Calculated properties

compound; space group; theory; Fröhlich coupling α of the holes; binding of the holes' large polaron [meV]; mean energy of the longitudinal polar phonons [meV]; static permittivity behind the polarons
BaLiP; P63/mmc; r2SCAN+rVV10; 1.28; 39.8; 31; 23.4